## Ca2SeF2 (I4/mmm)
DFT-r2SCAN results
Ca-site Vzz: 0.80 ×10²¹ V/m²
asymmetry parameter of the electric field gradient at Ca: 0.00
Ca quadrupolar coupling magnitude: 0.791 MHz
highest Ca NQR frequency: 0.169 MHz
Se-site Vzz: -0.74 ×10²¹ V/m²
asymmetry parameter of the electric field gradient at Se: 0.00